{"compound": "B2BeIr5Mg2", "space_group": "P4/mbm, no. 127", "system": "Ir-193 Mossbauer data", "method": "r²SCAN", "mean isomer shift against Ir metal [mm/s]": -0.24}
{"compound": "HfIr2Zr", "space_group": "Cmcm, no. 63", "system": "Ir-193 Mossbauer data", "method": "r²SCAN", "mean isomer shift against Ir metal [mm/s]": 1.69}